r2SCAN+rVV10 run on C12H8Cl2MnN4 (space group P2_1/c, no. 14) finished: electric field gradient Vzz at Mn = -1.72 ×10²¹ V/m², Mn quadrupolar asymmetry parameter ηQ = 0.49, magnitude of e²qQ/h at the Mn site = 13.7 MHz, highest ν_NQR(Mn) = 3.95 MHz, electric field gradient Vzz at Cl = -5.11 ×10²¹ V/m², Cl quadrupolar asymmetry parameter ηQ = 0.36
r²SCAN run on Ca2NiCuP2 (space group P-6m2, no. 187) finished: electric field gradient Vzz at Ca = -1.01 ×10²¹ V/m², Ca quadrupolar asymmetry parameter ηQ = 0.00, magnitude of e²qQ/h at the Ca site = 0.998 MHz, highest ν_NQR(Ca) = 0.214 MHz, electric field gradient Vzz at Cu = 10.0 ×10²¹ V/m², Cu quadrupolar asymmetry parameter ηQ = 0.00
r²SCAN run on La2CuGe3 (space group P-6m2, no. 187) finished: electric field gradient Vzz at Cu = 6.39 ×10²¹ V/m², Cu quadrupolar asymmetry parameter ηQ = 0.00, magnitude of e²qQ/h at the Cu site = 34.0 MHz, highest ν_NQR(Cu) = 17.0 MHz
r²SCAN run on Nb2Pd9Sb (space group P4/mmm, no. 123) finished: electric field gradient Vzz at Nb = 0.21 ×10²¹ V/m², Nb quadrupolar asymmetry parameter ηQ = 0.00, magnitude of e²qQ/h at the Nb site = 1.60 MHz, highest ν_NQR(Nb) = 0.266 MHz, electric field gradient Vzz at Sb = -1.23 ×10²¹ V/m², Sb quadrupolar asymmetry parameter ηQ = 0.00
r²SCAN run on LaCu4Ag (space group F-43m) finished: electric field gradient Vzz at La = 0.00 ×10²¹ V/m², electric field gradient Vzz at Cu = -4.06 ×10²¹ V/m², Cu quadrupolar asymmetry parameter ηQ = 0.00, magnitude of e²qQ/h at the Cu site = 21.6 MHz, highest ν_NQR(Cu) = 10.8 MHz, electric field gradient Vzz at Ag = 0.00 ×10²¹ V/m²
r²SCAN run on Ag3Zn6Al (space group P2_1/m, no. 11) finished: electric field gradient Vzz at Al = -0.67 ×10²¹ V/m², Al quadrupolar asymmetry parameter ηQ = 0.67, magnitude of e²qQ/h at the Al site = 2.37 MHz, highest ν_NQR(Al) = 0.661 MHz
r²SCAN run on ScZrNi2Sb2 (space group I-42d) finished: electric field gradient Vzz at Sc = -0.06 ×10²¹ V/m², Sc quadrupolar asymmetry parameter ηQ = 0.00, magnitude of e²qQ/h at the Sc site = 0.295 MHz, highest ν_NQR(Sc) = 0.063 MHz, electric field gradient Vzz at Zr = 0.18 ×10²¹ V/m², Zr quadrupolar asymmetry parameter ηQ = 0.00
r²SCAN run on Ta3Rh3Pd2 (space group Pmmm, no. 47) finished: electric field gradient Vzz at Pd = 4.11 ×10²¹ V/m², Pd quadrupolar asymmetry parameter ηQ = 0.68, magnitude of e²qQ/h at the Pd site = 65.6 MHz, highest ν_NQR(Pd) = 18.3 MHz